DFT results

Calculations on amorphous Ni54Pt28Al18 with r2SCAN meta-GGA (remark: a learned potential made the glass; some cells are partly ordered) yield a harmonic cV at 500 K of 0.266 J/(g K) and a harmonic cV at 600 K of 0.268 J/(g K). Calculations on a-Ge0.2As0.5Se0.3 with r2SCAN+rVV10 (remark: a learned potential made the glass) yield a harmonic cV at 100 K of 0.219 J/(g K), a harmonic cV at 150 K of 0.268 J/(g K), a harmonic cV at 200 K of 0.292 J/(g K), a harmonic cV at 250 K of 0.304 J/(g K), a harmonic cV at 300 K of 0.311 J/(g K) and a harmonic cV at 400 K of 0.319 J/(g K). With r2SCAN+rVV10, we obtain for amorphous Ta77La12Al11 oxide (remark: a learned potential made the glass) a harmonic cV at 500 K of 0.367 J/(g K) and a harmonic cV at 600 K of 0.380 J/(g K). Calculations on a-Sb54Se46 with r2SCAN+rVV10 (remark: a learned potential made the glass) yield a harmonic cV at 500 K of 0.242 J/(g K) and a harmonic cV at 600 K of 0.242 J/(g K).